Calculated properties

crystal & symmetry & theory & result \\
\hline
BeZn3S3Se & P3m1 & DFT-PBEsol & cell volume (8 atoms) 149.8 Å³; volume per atom 18.72 Å³ \\
Ti2N2IBr & Pmmn & r2SCAN+D4 & unit cell volume 236.9 Å³; number of formula units Z 2 \\
orthorhombic intermetallic Er2Ru2Pb & Cmmm, no. 65 & DFT-PBEsol & unit-cell volume (10 atoms) 218.6 Å³; volume per atom 21.86 Å³ \\
BaCoS2O8 & C2/m & DFT-r2SCAN & unit cell volume 332.9 Å³; number of formula units Z 2; volume per atom 13.87 Å³ \\